With PET-OMAD-S (machine-learned potential), we obtain for Ti3CuPt2 (space group P4/mmm) a unit-cell volume (Z = 1) of 87.49 Å³. Calculations on La3Si (space group Pnma) with r2SCAN meta-GGA yield a unit-cell volume of 520.6 Å³ and a number of formula units Z of 4.